Crystal & Space group & Theory & Result \\
\hline
monoclinic Al6NP3As2 & Pm & PBEsol & unit cell volume 230.1 Å³; number of formula units Z 1; volume per atom 19.17 Å³ \\
monoclinic SbIn & C2/m & PBE & unit cell volume 114.9 Å³; number of formula units Z 2 \\
tetragonal PtCuAl2 & P4/mmm & PBEsol & unit cell volume 54.73 Å³; number of atoms in the cell 4 \\
hexagonal KZnSb & P-6m2 & PET-OMat-S (machine-learned potential) & unit cell volume 97.93 Å³; number of formula units Z 1 \\